DFT results

Bi₂Ge₂Se₅ (No. 164) was studied in r2SCAN+rVV10 (remark: has imaginary modes; without LO-TO splitting), where its highest Γ-point phonon frequency equals 190 cm⁻¹.
A neutral Si vacancy in Ge3Si13 (P1) (site 1a at 0.87 0.62 0.13, Si-rich) was studied in r2SCAN, where its formation energy before relaxation equals 3.77 eV and its change in net magnetisation equals 0.0 μB.
Within PBEsol, Re substituting for Ti in AlB2-type TiB2 (P6/mmm) (1 in 8) is found to have a density of states within about 0.4 eV of the Fermi energy of 0.244 states/eV per atom.
An In_Se center in tetragonal AgInSe₂ (in the growth that favours it most) was studied in r2SCAN+rVV10 with HSE06 band edges, where its energy of defect formation with the Fermi level at the gap centre equals 2.29 eV.